Computed values

Ag3Cd (space group I4/mmm) by r2SCAN+rVV10 → density 10.31 g/cm³, energy above competing phases -4 meV/atom, cohesive energy 2.77 eV/atom, states at Fermi level 0.26 per eV per atom
monoclinic Ba3B6O11F2 (space group No. 4) by r2SCAN meta-GGA → refractive indices for light polarised (at θ = 36° from z and φ = 180° from x) 1.627, refractive indices for light polarised (at θ = 54° from z and φ = 0° from x) 1.675, refractive indices for light polarised (along b) 1.675
wurtzstannite copper zinc tin sulfide by r2SCAN meta-GGA → highest polar longitudinal frequency 362 cm-1
triclinic NiVO3 (space group No. 2), (001) face, top layer Ni, then 3 O, from the bulk band edges by r2SCAN+U → surface ionization energy 4.46 eV
orthorhombic Au3Sb (space group No. 59), Sb-121 Moessbauer spectrometry by r2SCAN meta-GGA → isomer shift against InSb (Sb) -2.91 mm/s, quadrupole coupling (Sb) 3.46 mm/s, field gradient Vzz (Sb) -7.90 ×10²¹ V/m², field gradient's asymmetry (Sb) 0.30
monoclinic C6H9GdO9 (space group No. 4) by r2SCAN+rVV10 → nearest neighbours (H–O) 0.98 Å, nearest neighbours (H–C) 1.09 Å, nearest neighbours (C–O) 1.25 Å, nearest neighbours (Gd–O) 2.37 Å
orthorhombic TlIn4I5 (space group No. 71), (100) face, 7.2 Å film by DFT (PBEsol) → surface ionization energy 4.59 eV
Sr3In3Ga8 (space group Immm) by r2SCAN meta-GGA → reflectance (450 nm) 65 %, reflectance (550 nm) 63 %, reflectance (633 nm) 63 %, reflectance (650 nm) 63 %
Ca3Mg3InGa2 (space group P-62m) by r2SCAN meta-GGA → permittivity at 633 nm (ε1) -10, permittivity at 633 nm (ε2) 21
orthorhombic AgBiPtS3 (space group No. 19) by r2SCAN meta-GGA → mean Bader basin volume (Ag) 19.7 Å³, mean Bader basin volume (Bi) 23.7 Å³, mean Bader basin volume (Pt) 21.0 Å³, mean Bader basin volume (S) 22.4 Å³
SiTe2 (space group Pa-3), +0.8% uniaxial strain along [111] by DFT (PBEsol) → density of states within about 0.4 eV of the Fermi level 0.561 states/eV per atom
monoclinic Ag2Zn6Al (space group No. 15) by r2SCAN meta-GGA → computed band gap 0.00 eV
cubic TlPdCl3 (space group No. 221) by r2SCAN meta-GGA → magnetic moment 0.00 μB/atom
K2AgSn3S8 (space group R3m) by HSE06 hybrid DFT → sizes of the largest moments within atomic spheres (Ag) 0.23 μB, sizes of the largest moments within atomic spheres (S) 0.12 μB
P3121 BeF2(10-11) on C2/m Sc2Si2O7(010) by r2SCAN+rVV10 with HSE06 band edges → valence offset (film less substrate) -3.47 eV, conduction offset (film less substrate) 1.21 eV
Tl2HgMnCl6 (space group C2/m) by r2SCAN+U+rVV10 → electron effective mass 0.62 m_e
amorphous Al43Si21Hf18Ta18 oxide by r2SCAN+rVV10 (remark: a learned potential made the glass) → harmonic heat capacity (500 K) 0.536 J/(g K), harmonic heat capacity (600 K) 0.562 J/(g K)
triclinic C12H8CuN4O2 (space group No. 2) by r2SCAN+rVV10 shifted to the HSE06 gap → refractive index at 589 nm (nearly perpendicular to the bc plane) 1.54, refractive index at 589 nm (at 30° from c) 2.02, refractive index at 589 nm (at 56° from b) 2.08
Mn3Fe4 (space group R3m), (11-20) surface, 4.9 Å film by MACE-MPA-0 (machine-learned potential) (remark: not the ground state) → surface energy 2.70 J/m2
cubic MgMo5S8 (space group No. 216), on the lattice of MgMo5Se8 by r2SCAN meta-GGA → bulk modulus 56 GPa
Ti5Ga2Sn (space group I4/mcm) by r2SCAN meta-GGA → site moments (Ga) -0.04 μB, site moments (Sn) -0.08 μB
UGeO4 (space group I41/a) by r2SCAN+U → formation energy -2.80 eV/atom
triclinic C17H14CoN2O4 (space group No. 2) by r2SCAN+rVV10 → elastic constant (C45) -0.2 GPa, elastic constant (C46) -0.1 GPa, elastic constant (C56) 0.9 GPa
triclinic Ag2BiCuF8 (space group No. 2) by r2SCAN+U → nearest neighbours (Cu–F) 1.88 Å, nearest neighbours (Ag–F) 2.21 Å, nearest neighbours (Bi–F) 2.30 Å